Computed values

Task: estimate the DFT-r2SCAN result for Ba2RhSn2 (C2/m).
Answer: unscreened Drude plasma energy 2.45 eV, lowest unscreened intraband plasma energy over electric-field directions 1.45 eV, ħω of the lowest plasmon 10.50 eV, solar absorptance at zero transmittance 52 %, visible light transmission (VLT) through a 10 nm film 40 % and bandwidth of hyperbolic dispersion 0.00 eV

Q: What does r2SCAN+rVV10 give for Rb3CeU2S6 (C2/m)?
A: The me* along b is 0.30 m_e, the electron effective mass along the a axis is 0.31 m_e and the effective mass of electrons along the ab-plane normal is 0.74 m_e.